First-principles data

With r2SCAN+rVV10, we obtain for La2AgScSe5 (Cmc21, orthorhombic) an E above hull of 44 meV/atom, a cohesion energy of 5.11 eV/atom and a mass density of 6.18 g cm⁻³.
Calculations on a copper vacancy (V_Cu) in kesterite Cu2MgSnSe4 (crystallographic site 2c, frac. coords. [0, 0.5, 0.25]) with HSE06 yield an acceptor level (0/−) above Ev of 0.05 eV and an acceptor level (0/−) below Ec of 0.92 eV.